First-principles data

RPA, on RPBE's structures gives ThRu2Si2(001) in I4/mmm an adsorption energy of CO in the RPA of -0.57 eV.